First-principles data

r2SCAN gives LuZn3N3 in P63/mmc a cell volume V of 167.4 Å³, a number of atoms in the cell of 14 and a volume per atom of 11.96 Å³.
r2SCAN predicts that MnNi4 in Cmmm has a cell volume V of 221.0 Å³, a number of formula units Z of 4 and a volume per atom of 11.05 Å³.
r2SCAN gives AuZr7O16 in P1 a cell volume V (24 atoms) of 273.8 Å³.
r2SCAN predicts that Sc3Ni3Si in Cmcm has a cell volume V (Z = 4) of 441.3 Å³.
PBEsol predicts that Y5Mo2O12 in C2/m has a cell volume V (38 atoms) of 491.3 Å³.
r2SCAN gives CrV2O7 in I-4m2 a cell volume V (Z = 2) of 221.0 Å³ and a volume per atom of 11.05 Å³.
r2SCAN+rVV10 predicts that gray As in R-3m has a cell volume V (hexagonal axes, 6 atoms) of 131.2 Å³ and a volume per atom of 21.87 Å³.
r2SCAN gives Ca3Pd3Sn in Cmcm a cell volume V of 652.1 Å³ and a number of atoms in the cell of 28.
HSE06 predicts that ZrTi3Fe2As3 in Amm2 (remark: doubtful) has a cell volume V of 279.7 Å³ and a number of atoms in the cell of 18.
HSE06 predicts that Sr6SeTeS4 in C2 has a cell volume V (Z = 2) of 712.8 Å³.
r2SCAN gives Cr3MoO6 in R3 a cell volume V (hexagonal axes) of 302.7 Å³, a number of atoms in the cell of 30 and a volume per atom of 10.09 Å³.
r2SCAN gives Ba5Sn3 in I4/mcm a cell volume V of 1413 Å³, a number of formula units Z of 4 and a volume per atom of 44.15 Å³.
LDA predicts that Ba2AgCuTe2F2 in P-4m2 has a cell volume V of 177.7 Å³ and a number of atoms in the cell of 8.
LDA+U gives 2H-AuAlO2 in P63/mmc a cell volume V (Z = 2) of 86.45 Å³.
r2SCAN gives Ta3Mo2Cr in Cmmm a cell volume V of 388.6 Å³, a number of formula units Z of 4 and a volume per atom of 16.19 Å³.
PBE0 gives HIrSSe in R3m a cell volume V (hexagonal axes, 12 atoms) of 222.8 Å³ and a volume per atom of 18.57 Å³.
PET-OMAD-S (machine-learned potential) predicts that Pb3SiO8 in Immm has a cell volume V of 300.5 Å³ and a number of atoms in the cell of 24.
r2SCAN predicts that HgTaO3 in P-4c2 has a cell volume V of 1211 Å³, a number of atoms in the cell of 80 and a volume per atom of 15.14 Å³.
r2SCAN+U gives Li2Co2(SO4)3 in P1 a cell volume V (19 atoms) of 247.6 Å³ and a volume per atom of 13.03 Å³.
r2SCAN+D4 predicts that Si2H5O(OH) in P21 has a cell volume V (20 atoms) of 225.8 Å³.
PBEsol gives TiMn2Co6As6 in R-3 a cell volume V (hexagonal axes, 45 atoms) of 624.5 Å³.
r2SCAN+rVV10 gives Mg4Bi3 in I-43d a cell volume V (28 atoms) of 716.5 Å³.
PET-MAD-S 1.6 (machine-learned potential) gives Ag3Sn in Pmm2 a cell volume V of 76.01 Å³ and a number of atoms in the cell of 4.
HSE06 gives AgAlSSe in I212121 a cell volume V (Z = 4) of 367.5 Å³ and a volume per atom of 22.97 Å³.
PBEsol gives Gd2Cu2S5 in P42/m a cell volume V (Z = 2) of 354.5 Å³ and a volume per atom of 19.70 Å³.
LDA predicts that Cd2AsI in I-42d has a cell volume V (Z = 4) of 508.1 Å³.
SevenNet-l3i5 (machine-learned potential) predicts that CsRbMnF5 in Pmmm has a cell volume V of 172.5 Å³ and a number of formula units Z of 1.
PET-OMat-S (machine-learned potential) predicts that Zn6SSe2Te3 in P3m1 has a cell volume V (Z = 1) of 311.9 Å³ and a volume per atom of 25.99 Å³.
r2SCAN+D3(BJ)-ATM gives Ba2ZrTiO6 in P4/mmm a cell volume V of 137.0 Å³ and a number of atoms in the cell of 10.
BLYP+D3(BJ) predicts that Mg2SnTe4 in I-42m has a cell volume V of 474.6 Å³, a number of atoms in the cell of 14 and a volume per atom of 33.90 Å³.
r2SCAN predicts that CaLuMn4Si4 in P4/mmm has a cell volume V (10 atoms) of 167.4 Å³.
rigid-ion Morse (force field) predicts that BaCaTi2O6 in Pmm2 (remark: doubtful: it relaxed to a cell whose proportions differ from the given one's by over 8%) has a cell volume V of 121.1 Å³, a number of formula units Z of 1 and a volume per atom of 12.11 Å³.